Sr4AgTa3O12 (P21/c), (010) surface, another cut; r²SCAN (remark: perhaps lowered by a distortion); γ<sub>surf</sub> 0.70 J/m^2
MnNiP<sub>2</sub>O<sub>7</sub>(20-1) slab (C2), top layer O, then O, half a layer of NiMnP<sub>2</sub>O<sub>2</sub> and O; r2SCAN+U; γ<sub>surf</sub> 0.93 J/m^2
HfCaTeO<sub>6</sub>(110) slab (Pna2<sub>1</sub>); r²SCAN; γ<sub>surf</sub> 1.32 J/m^2
Li2CN2 (I4/mmm), (100) surface, 7.3 Å film; LDA (remark: doubtful: it includes the strain energy of another functional's geometry); γ<sub>surf</sub> 0.47 J/m^2
IrRhSb(111) slab (Pnma); r²SCAN (remark: perhaps lowered by a distortion); γ<sub>surf</sub> 1.27 J/m^2
PdCaSb(201) slab (Pnma); r2SCAN+rVV10; γ<sub>surf</sub> 1.03 J/m^2
skutterudite iridium triarsenide(100) slab, top layer half a layer of As, then As and Ir; r²SCAN; γ<sub>surf</sub> 1.39 J/m^2
YNiO3 (Pnma), (100) surface; r²SCAN; γ<sub>surf</sub> 1.51 J/m^2